| Formula | Symmetry | Method | Result |
|---|---|---|---|
| orthorhombic CuGa4 | Cmmm, #65 | DFT (r2SCAN) | resistivity times mean free path along worst axis 9.24 ×10⁻¹⁶ Ω m² |
| FeRh2Pt5 | Fmmm | DFT (r2SCAN) | resistivity times mean free path along worst axis 8.61 ×10⁻¹⁶ Ω m²; spin polarisation of current 9 % |